First-principles data

r²SCAN shifted to the HSE06 gap gives Li₂PHSe₄ (Pmn2₁, No. 31) a calculated absorption onset relative to the band gap of 0.56 eV, a photon energy at which the direct absorption coefficient reaches 10 μm⁻¹ of 3.46 eV, a direct absorption coefficient at 589 nm of 0.00 per μm and a theoretical maximum power conversion efficiency of a 0.5 μm thick solar cell from direct absorption of 5.6 %. r²SCAN+rVV10 predicts that CsLuHgTe₃ (Cmcm, No. 63) has an E_above_hull of 0.0 meV per atom, a cohesive energy of 3.40 eV per atom, a mass per unit volume of 6.88 g/cm3 and a SOC-corrected formation energy of -1.128 eV per atom. r2SCAN gives spinel MgSc₂S₄ (at 600 K) a lattice heat conductivity of 4.9 W m-1 K-1, a phonon thermal conductivity of the isotopically pure crystal of 4.9 W m-1 K-1, a κ_lat (grain size 100 nm) of 3.2 W m-1 K-1, a phonon thermal diffusivity Dph of 2.6 mm²/s, a CV per unit volume of 1.86 MJ/(m³ K) and a specific-heat-weighted anharmonic phonon linewidth in percent of frequency of 2.6. r2SCAN predicts that Lu₂Ti₄O₁₁ (C2/c, No. 15) has an average Lu Bader charge of 2.28 e, an average Ti Bader charge of 2.32 e and an average O Bader charge of -1.26 e. r²SCAN+rVV10 with HSE06 band edges predicts that a film of Pd (111) on corundum-structured Ga₂O₃ (01−12) has a barrier height ΦBn of 1.84 eV. In experiments on Pd on Ga2O3 (β), the Schottky barrier for electrons is 1.29 eV (single crystal, (010) face, 300 K, I-V). HSE06 predicts that the (1 0 0) surface plane of sinhalite (MgAlBO₄) (Mg-terminated, with 2 O beneath, from the bulk band edges) has a valence band maximum below the vacuum level of 6.45 eV. HSE06 predicts that a La atom occupying a Hg lattice site (La_Hg) in Na₂HgO₂ (I4/mmm, No. 139) (remark: further charges may be stable) has a (+1/0) CTL above the VBM of 2.26 eV, a (+1/0) CTL below the CBM of 0.69 eV, a (0/−1) CTL above the VBM of 2.64 eV and a (0/−1) CTL below the CBM of 0.32 eV. r²SCAN+rVV10 predicts that C₁₂H₁₄O₄Zn (Cc, No. 9) has a modulus of rigidity (G) of 11.1 GPa, a tensile modulus of 28.5 GPa, a ν of 0.28, a mass per unit volume of 1.84 g/cm3, a bulk modulus of 17.4 GPa and a Ranganathan–Ostoja-Starzewski anisotropy index of 2.5. HSE06 gives LaAcO₂Se (I4mm, No. 107) a calculated electronic band gap of 3.47 eV. PBEsol predicts that a neutral H interstitial in RuCoPbO6 (P312) (27-atom cell) has a N(E) within ~0.4 eV of EF of 0.511 states/eV per atom, a spin polarization near EF of 7.09 %, a cell spin magnetic moment of 3.729 Bohr magnetons and a largest atomic spin magnetic moment of 0.637 Bohr magnetons. r2SCAN predicts that InAlIrO6 (P-31c) has a valence-band hole effective mass within the ab plane of 4.2 mₑ and a mh* along c of 2.6 mₑ. r²SCAN with HSE06 band edges gives an O-site vacancy (V_O) in LaSb₃O₉ (Cmcm, No. 63) (site 16h at 0.2 0.11 0.1, in the growth that favours it most) (remark: further charges may be stable) a defect formation energy with EF halfway between the VBM and CBM of 1.25 eV. r²SCAN+rVV10 gives C12H20Cl2N2O2Pd (P21) an E_above_hull of 197 meV per atom, a cohesive energy of 4.39 eV per atom and a mass per unit volume of 1.78 g/cm3. r2SCAN gives Na₂HPO₃ (P2₁/c, No. 14) a B0 of 37 GPa. MACE-MPA-0 (machine-learned potential) predicts that TiNb₃Al₁₂ (Im-3m, No. 229) has a B0 of 119 GPa. r²SCAN+D3(BJ) predicts that Sc₂Si (P-3m1, No. 164) has a lowest zone-center optical phonon frequency (negative if imaginary) of 182.3 cm-1. r²SCAN+rVV10, from the Fermi surface predicts that Ge2OF5 (C2) has an average Drude plasma frequency of 3.58 eV. r2SCAN gives Zr₂Ni₅Ir (Pbam, No. 55) an unscreened plasma energy of the conduction electrons of 3.27 eV, a smallest eigenvalue of the unscreened plasma frequency tensor of 3.00 eV, a lowest plasmon energy of 14.89 eV, an absorptance averaged over the solar spectrum in the opaque limit of 41 %, a T_vis of a 10 nm film of 10 % and a width of the hyperbolic frequency range of 0.00 eV. HSE12s+SOC gives BaAgC₂ (P4/mmm, No. 123) a calculated electronic band gap of 0.00 eV. r2SCAN predicts that ZnMnSnS₄ (Imma, No. 74) has a D(EF) with spin-orbit interaction of 0.06 per eV per atom. r2SCAN gives the MnCo₅Ga₄(10-14) surface (R-3m, No. 166) a surface energy σ of 2.11 J m-2. r²SCAN+rVV10 predicts that I4/mmm TiAl3(001) on P63/mmc MoSe2(0001) (remark: this method failed a lab check: work of separation) has an interfacial work of separation of 0.994 J m-2. r2SCAN gives CaCoN₃ (Pmma, No. 51) a ρλ along the worst axis of 35.4 ×10⁻¹⁶ Ω m². r²SCAN with spin–orbit coupling gives Na2Ni2TiS4 (C2/m) a μ_orb of Ni (spins ∥ b) of 0.063 Bohr magnetons. r2SCAN gives K₃Nb₆O₁₆ (C2/m, No. 12) a calculated electronic band gap of 0.00 eV. r2SCAN gives a Se atom occupying a S lattice site (Se_S) in Pd₂AgS₃ (P-3m1, No. 164) (1 in 18) a substitution energy of 0.08 eV. r²SCAN+rVV10 with dielectric-dependent hybrid r²SCAN band edges gives CdSnAs₂ (110)/CdSnP₂ (110) (remark: not checked against measurements) a hole barrier from CdSnAs₂ into CdSnP₂ of 0.43 eV and an electron barrier from CdSnP₂ into CdSnAs₂ of -0.67 eV. r²SCAN+rVV10 gives a film of Ta (110) on LaOCl (001) an interfacial separation of 2.01 angstrom. r2SCAN predicts that CaLa₂Mg (Immm, No. 71) has a 450 nm reflectance of 65 %, a 550 nm reflectance of 67 %, a 633 nm reflectance of 67 % and a 650 nm reflectance of 67 %. PET-OMat-S (machine-learned potential) gives Pt3Ti2CuAl6 (Cmmm) a formation energy from the elements of -0.68 eV per atom. r2SCAN gives TaBeB (I41md) a formation energy from the elements of -0.73 eV per atom. PET-OMAD-S (machine-learned potential) gives SnGeS4 (I-4) (remark: without LO-TO splitting) a highest Γ-point phonon frequency of 383 cm-1.